Simulation summary

With Boltzmann transport at a constant relaxation time (r2SCAN's bands fitted to HSE06's, with spin-orbit coupling), we obtain for 1T-tin diselenide (P-3m1) (temperature: 300, bands: hse06, doping: 19) a Seebeck coefficient at room temperature and an electron concentration of 10¹⁹ cm⁻³ in the constant relaxation time approximation of -301 uV/K, a transport effective mass at an electron density of 10¹⁹ cm⁻³ and 300 K of 0.29 m₀, a N_v*K* (n-type, 10¹⁹ cm⁻³, 300 K) of 6.7, a (S²σ)_max for electron doping (CRTA, τ = 10 fs, T = 300 K) of 15.2 μW/(cm K²), a peak thermoelectric power factor (PF) for electrons along the most favorable axis at room temperature with a constant relaxation time of 10 fs of 16.5 μW/(cm K²) and a peak σS² along the most favorable axis relative to σS² along the least favorable axis at equal n-type doping (300 K) of 1.3.